DFT results

Calculations on MoTi2P2 (No. 127) with LDA yield a volume of the unit cell (10 atoms) of 135.7 Å³.
Calculations on BiMnRhO6 (P42nm) with r2SCAN+U yield a cell volume V of 204.3 Å³, a number of formula units Z of 2 and a volume per atom of 11.35 Å³.
Calculations on Al3PAsSb (No. 156) with PET-OMAD-S (machine-learned potential) yield a unit cell volume of 143.5 Å³ and a number of formula units Z of 1.
Calculations on ZnAuPd2 (No. 123) with HSE06 yield a volume of the unit cell of 61.62 Å³ and a number of formula units Z of 1.
Calculations on AlGa2YN4 (No. 25) with PBEsol yield a cell volume (Z = 1) of 99.87 Å³ and a volume per atom of 12.48 Å³.
Calculations on Y3SiN (No. 221) with r2SCAN (remark: doubtful: two programs disagree under PBEsol) yield a conventional cell volume (Z = 1) of 103.3 Å³.
With PBE, we obtain for Fe5Sb4 (P63/mmc) a volume of the unit cell of 300.8 Å³, a number of formula units Z of 2 and a volume per atom of 16.71 Å³.
With r2SCAN, we obtain for Zn2InN (P3m1) a unit cell volume (Z = 1) of 70.04 Å³ and a volume per atom of 17.51 Å³.
With r2SCAN, we obtain for PuRb2O4 (No. 139) a volume of the conventional unit cell of 259.4 Å³ and a number of atoms in the cell of 14.
Calculations on K2YNpS4 (P2/m) with r2SCAN+rVV10 yield a unit cell volume of 210.1 Å³, a number of atoms in the cell of 8 and a volume per atom of 26.26 Å³.
With PBEsol, we obtain for NbBiPb2O6 (No. 12) a unit cell volume of 296.5 Å³, a number of atoms in the cell of 20 and a volume per atom of 14.82 Å³.
Calculations on PbSc3O (No. 221) with r2SCAN+rVV10 yield a conventional cell volume (5 atoms) of 87.90 Å³.
With r2SCAN+rVV10, we obtain for Hf2CaN3 (No. 164) a unit cell volume (6 atoms) of 74.22 Å³.
With HSEsol, we obtain for PtNi7B4 (Cmm2) a cell volume V (Z = 2) of 211.0 Å³ and a volume per atom of 8.792 Å³.
Calculations on GaAg7 (No. 69) with rMS-RPBEl yield a unit cell volume (32 atoms) of 545.4 Å³.
With PBE+U, we obtain for VMn2Cs3O8 (No. 164) a volume of the unit cell of 249.3 Å³, a number of atoms in the cell of 14 and a volume per atom of 17.81 Å³.
With r2SCAN, we obtain for GaZn3Zr2 (No. 69) a unit cell volume (48 atoms) of 817.9 Å³ and a volume per atom of 17.04 Å³.
Calculations on SnBaO3 (No. 148) with r2SCAN yield a conventional cell volume (hexagonal axes, Z = 6) of 485.4 Å³.
With SOGGA, we obtain for RuW3CN (No. 5) a conventional cell volume (Z = 2) of 144.0 Å³.
Calculations on Cd3S2Te (P3m1) with r2SCAN yield a unit cell volume of 170.9 Å³ and a number of atoms in the cell of 6.
With r2SCAN+rVV10, we obtain for RbAsH2 (No. 59) a volume of the conventional unit cell of 188.6 Å³ and a number of formula units Z of 2.
Calculations on CdSb2 (No. 92) with r2SCAN+rVV10 yield a unit-cell volume of 847.4 Å³ and a number of formula units Z of 8.
Calculations on KH3Se2O6 (Pbcn) with vdW-DF2 yield a cell volume of 675.8 Å³ and a number of atoms in the cell of 48.
Calculations on NaOH (No. 31) with r2SCAN yield a cell volume (Z = 2) of 69.66 Å³.
With r2SCAN+U, we obtain for NaAc4Co3O12 (Im-3) a unit cell volume of 486.8 Å³ and a number of atoms in the cell of 40.
Calculations on ordered MoSi1.5Ge0.5 (No. 38) with MACE-MPA-0 (machine-learned potential) yield a volume of the conventional unit cell of 167.7 Å³, a number of atoms in the cell of 12 and a volume per atom of 13.98 Å³.
Calculations on CuBiSrOSe2 (No. 11) with r2SCAN+rVV10 yield a unit cell volume (Z = 2) of 257.4 Å³.
With r2SCAN+D3(BJ), we obtain for SnPtTe3S (No. 156) a unit-cell volume of 157.4 Å³, a number of formula units Z of 1 and a volume per atom of 26.24 Å³.
With HSEsol, we obtain for ZnRb2Cs2P2 (No. 166) a unit-cell volume (hexagonal axes) of 829.7 Å³ and a number of formula units Z of 3.
With LAK, we obtain for InCsCl3 (No. 87) a unit cell volume of 3285 Å³ and a number of formula units Z of 20.
With r2SCAN, we obtain for HfTiGe2O8 (Imm2) a unit-cell volume (24 atoms) of 250.1 Å³ and a volume per atom of 10.42 Å³.
With PBE, we obtain for NbNa3Se4 (No. 217) a cell volume (16 atoms) of 423.8 Å³.